First-principles data

| compound | space group | case | functional | surface IP [eV] |
|---|---|---|---|---|
| monoclinic Ru2SeS3(010) surface | P2_1, #4 | SeS-terminated, with 2 Ru beneath, from the bulk band edges | HSE06 | 5.82 |
| triclinic KSbSe2(010) surface | P-1, #2 | - | r²SCAN+rVV10 | 4.58 |
| tetragonal CaMn2P2(001) surface | I4/mmm, #139 | terminated by a half-occupied layer of Ca, with P beneath, from the bulk band edges | r²SCAN | 1.92 |
| tetragonal Ba4Hf3O10(001) surface | I4/mmm, #139 | O-terminated, with Ba beneath, from the bulk band edges | HSE06 | 4.68 |
| orthorhombic BiInS3(102) surface | Pnma, #62 | S-terminated, with Bi beneath, from the bulk band edges | r²SCAN+rVV10 | 6.17 |
| tetragonal CaSiP2(001) surface | P4_12_12, #92 | - | r²SCAN | 5.22 |
| BaMoO3(SeO3) | P21/c | (010) surface, ending in half a plane of O over O, Mo, half a plane of O and Se, from the bulk band edges | HSE06 | 8.65 |
| Bi6MgNb3O18 | P1 | (001) surface, ending in 2 O over 2 Bi, from the bulk band edges | r²SCAN | 5.41 |